Computed values

trigonal MgCu3O4 in P3m1, No. 156 by MACE-MPA-0 (machine-learned potential) => unit cell volume 188.2 Å³, number of atoms in the cell 16